a film of monoclinic Ta₂Se₃(101̄) on tetragonal Bi₂O₂Se(103) was studied in r2SCAN+rVV10 with HSE06 band edges (remark: this method failed a lab check: a barrier's change between two metals on one substrate), where its electron injection barrier equals -0.592 eV and its hole injection barrier equals 1.54 eV.
Within r2SCAN+rVV10 with HSE06 band edges, a film of bcc Li(111) on rhombohedral YOF(0001) (remark: this method failed a lab check: a barrier's change between two metals on one substrate) is found to have an electron injection barrier of 0.88 eV and a hole injection barrier of 5.78 eV.
amorphous Dy0.6Ba0.4O1.3 on 4H-SiC was studied in r2SCAN with hybrid band edges (remark: a learned potential made the glass; this method failed a lab check: barrier for electrons; 4f levels left out), where its E_c(insulator) - E_c(semiconductor) equals -0.066 eV.
a film of trigonal PtSe₂(0001) on trigonal CaIr₂P₂(0001) was studied in r2SCAN+rVV10 with HSE06 band edges (remark: this method failed a lab check: a barrier's change between two metals on one substrate), where its electron injection barrier equals 0.389 eV and its hole injection barrier equals 0.282 eV.
Fm-3m NiSi2(110) on Pnna BiTaO4(010) was studied in r2SCAN+rVV10 with HSE06 band edges (remark: this method failed a lab check: a barrier's change between two metals on one substrate), where its electron injection barrier equals 2.82 eV and its hole injection barrier equals 1.39 eV.
Within r2SCAN+rVV10 with HSE06 band edges, a film of cubic NiAl(110) on cubic Cs₂SnCl₆(110) (remark: this method failed a lab check: a barrier's change between two metals on one substrate) is found to have an electron injection barrier of 0.14 eV and a hole injection barrier of 3.78 eV.
Within r2SCAN with HSE06 band edges, Ga₂AsSb(001) contacted by Ti₅Si₃ (remark: this method failed a lab check: a barrier's change between two contacts on one III–V crystal; this method failed a lab check: a barrier's change between two nitrides or other such compounds on Si or Ge) is found to have an electron injection barrier of 0.28 eV and a hole injection barrier of 0.13 eV.
P4/mmm MnIr(110) on Pnma CuSbS2(001) was studied in r2SCAN+rVV10 with HSE06 band edges (remark: this method failed a lab check: a barrier's change between two metals on one substrate), where its electron injection barrier equals 0.88 eV and its hole injection barrier equals 0.76 eV.
a film of NaCl-type NdSb(100) on monoclinic InNbO₄(010) was studied in r2SCAN+rVV10 with HSE06 band edges (remark: this method failed a lab check: a barrier's change between two metals on one substrate; 4f levels left out), where its electron injection barrier equals 0.928 eV and its hole injection barrier equals 3.94 eV.
ML WSe₂ supported on Pt(110) was studied in r2SCAN+rVV10 with HSE06 band edges (remark: this method failed a lab check: a barrier's change between two contacts, against spectra), where its electron injection barrier equals 1.011 eV and its hole injection barrier equals 0.739 eV.
a film of cubic Fe(110) on orthorhombic LaInO₃(001), lattice match 2 was studied in r2SCAN+rVV10 with HSE06 band edges (remark: this method failed a lab check: a barrier's change between two metals on one substrate), where its electron injection barrier equals 0.608 eV and its hole injection barrier equals 3.74 eV.
the Mo(110)/zircon-type ScPO₄(100) interface was studied in r2SCAN+rVV10 with HSE06 band edges, where its electron injection barrier equals 1.92 eV.
a film of cubic BaNbO₃(110) on tetragonal CuInS₂(110) was studied in r2SCAN+rVV10 with HSE06 band edges (remark: this method failed a lab check: a barrier's change between two metals on one substrate), where its electron injection barrier equals -0.504 eV and its hole injection barrier equals 1.69 eV.
AlN(0001) contacted by Ir₂Si was studied in r2SCAN with HSE06 band edges (remark: this method failed its lab check), where its electron injection barrier equals 3.36 eV and its hole injection barrier equals 2.25 eV.
Within r2SCAN with HSE06 band edges, Ge(100) contacted by TiC (remark: this method failed its lab check) is found to have an electron injection barrier of 0.39 eV and a hole injection barrier of 0.26 eV.
Within r2SCAN+rVV10 with HSE06 band edges, Rh(111) on Si-ended La2SiO5(010) (X1 oxyorthosilicate structure) is found to have an electron injection barrier of 2.71 eV.
Within r2SCAN with HSE06 band edges, 3C-SiC(100) contacted by CoPt₃ (remark: this method failed its lab check) is found to have an electron injection barrier of 0.75 eV and a hole injection barrier of 1.47 eV.
a film of hexagonal TaS₂(0001) on α-SnWO₄(010) was studied in r2SCAN+rVV10 with HSE06 band edges (remark: this method failed a lab check: a barrier's change between two metals on one substrate), where its electron injection barrier equals 1.37 eV and its hole injection barrier equals 0.411 eV.
Within r2SCAN with HSE06 band edges, TiSi2 on SiGe(110) is found to have an electron injection barrier of 0.69 eV and a hole injection barrier of 0.34 eV.
Within r2SCAN+rVV10 with HSE06 band edges, the Pd(111)/zircon-type ZrSiO₄(100) interface is found to have an electron injection barrier of 2.59 eV.
Within r2SCAN+rVV10 with HSE06 band edges, a film of CsCl-type YbIn(110) on trigonal Cs₂PtC₂(101̄0) (remark: this method failed a lab check: a barrier's change between two metals on one substrate) is found to have an electron injection barrier of 0.64 eV and a hole injection barrier of 0.88 eV.
Within r2SCAN+rVV10 with HSE06 band edges, a film of AlB2-type ThNi₂(101̄1) on tetragonal Sr₂ZnN₂(110) (remark: this method failed a lab check: a barrier's change between two metals on one substrate) is found to have an electron injection barrier of -0.01 eV and a hole injection barrier of 1.63 eV.
a film of monoclinic Nb₆C₅(111̄) on cubic HfO₂(111) was studied in r2SCAN+rVV10 with HSE06 band edges (remark: this method failed a lab check: a barrier's change between two metals on one substrate), where its electron injection barrier equals 1.37 eV and its hole injection barrier equals 4.06 eV.
Within r2SCAN+rVV10 with HSE06 band edges, a film of rhombohedral HgIn(011̄2) on hexagonal MoSe₂(0001) (remark: this method failed a lab check: a barrier's change between two metals on one substrate) is found to have an electron injection barrier of 0.32 eV and a hole injection barrier of 1.08 eV.
Within r2SCAN with HSE06 band edges, H-terminated diamond(110) contacted by Hf₂Pd (remark: this method failed its lab check) is found to have an electron injection barrier of 4.80 eV and a hole injection barrier of 0.49 eV.
a film of bcc Nb(110) on orthorhombic BaSiN₂(010) was studied in r2SCAN+rVV10 with HSE06 band edges (remark: this method failed a lab check: a barrier's change between two metals on one substrate), where its electron injection barrier equals 3.70 eV and its hole injection barrier equals 0.44 eV.
a film of tetragonal TaAs(101) on cubic InAs(110) was studied in r2SCAN+rVV10 with HSE06 band edges (remark: this method failed a lab check: a barrier's change between two metals on one substrate), where its electron injection barrier equals -0.38 eV and its hole injection barrier equals 0.67 eV.
aluminum replacing germanium or silicon at the interface of NiSi₀.₅Ge₀.₅(010) on Si₀.₅Ge₀.₅(001) (areal density 1.62 × 10¹⁴ cm⁻²) was studied in hybrid DFT (HSE06) (remark: an idealized interface; the same calculation in r2SCAN failed its lab check), where its electron Schottky barrier height equals 0.76 eV and its Φ_Bp equals 0.16 eV.
a film of cubic TiN(100) on cubic ZnS(110) was studied in r2SCAN+rVV10 with HSE06 band edges (remark: this method failed a lab check: a barrier's change between two metals on one substrate), where its electron injection barrier equals 0.69 eV and its hole injection barrier equals 2.71 eV.
Within r2SCAN with HSE06 band edges, ZnO(0001) contacted by TaRu (remark: this method failed its lab check) is found to have an electron injection barrier of -0.60 eV and a hole injection barrier of 3.10 eV.
a film of hexagonal NbSi₂(0001) on cubic CaO(100) was studied in r2SCAN+rVV10 with HSE06 band edges (remark: this method failed a lab check: a barrier's change between two metals on one substrate), where its electron injection barrier equals 1.49 eV and its hole injection barrier equals 3.83 eV.
Within r2SCAN with HSE06 band edges, Ge(111) contacted by ZrB₁₂ (remark: this method failed its lab check) is found to have an electron injection barrier of 0.58 eV and a hole injection barrier of 0.07 eV.